Compound & Case & Theory & Remark & E$_{vert}$(-1→0) referenced to the valence band maximum [eV] & E$_{C}$ − E$_{t}$, vertical transition -1 → 0 [eV] \\
\hline
amorphous Si$_{0.4}$N$_{0.4}$O$_{0.2}$ & Si-site Gd, mean over sites & HSE & this method missed its lab check in oxides; a learned potential made the glass; only 1 of 6 sites gave a value & 0.20 & 4.43 \\